Calculations on Ir<sub>2</sub>Pd<sub>3</sub> [#166] with DFT (r2SCAN) yield a L* value of 90, an a* of 0.00, a b* coordinate in CIELAB colour space of 3 and a C* of 3.
With DFT (r2SCAN), we obtain for WMoNi<sub>6</sub> [#25] a L* value of 84, an a* of 1, a b* coordinate in CIELAB colour space of -2 and a C* of 2.
With DFT (r2SCAN), we obtain for Ru<sub>2</sub>WAl [#123] a L* value of 78, an a* of 3, a b* coordinate in CIELAB colour space of 1 and a C* of 3.
Calculations on CaLaB<sub>12</sub> [#225] with DFT (r2SCAN) yield a L* value of 58, an a* of -8, a b* coordinate in CIELAB colour space of -6 and a C* of 10.
Calculations on NiZn3 [Pm-3m] with DFT (r2SCAN) yield a L* value of 74, an a* of 3, a b* coordinate in CIELAB colour space of -8 and a C* of 9.
With DFT (r2SCAN), we obtain for Y<sub>2</sub>MnRuSi<sub>2</sub> [#115] a L* value of 74, an a* of 5, a b* coordinate in CIELAB colour space of 6 and a C* of 7.
With DFT (r2SCAN), we obtain for Sr2IrCuGa4 [Amm2] a L* value of 77, an a* of 7, a b* coordinate in CIELAB colour space of 12 and a C* of 14.
Calculations on Ti<sub>2</sub>RhAl [#216] with DFT (r2SCAN) yield a L* value of 82, an a* of -1, a b* coordinate in CIELAB colour space of 8 and a C* of 8.
With DFT (r2SCAN), we obtain for HfZrNb4 [F-43m] a L* value of 83, an a* of 0.00, a b* coordinate in CIELAB colour space of -3 and a C* of 3.
Calculations on V5RhIr4 [P4/mmm] with DFT (r2SCAN) yield a L* value of 83, an a* of -1, a b* coordinate in CIELAB colour space of -2 and a C* of 2.
Calculations on Sr<sub>2</sub>Pd<sub>4</sub>In<sub>3</sub> [#64] with DFT (r2SCAN) yield a L* value of 81, an a* of 3, a b* coordinate in CIELAB colour space of 8 and a C* of 8.
With DFT (r2SCAN), we obtain for Au<sub>4</sub>Si [#20] a L* value of 84, an a* of -1, a b* coordinate in CIELAB colour space of 8 and a C* of 8.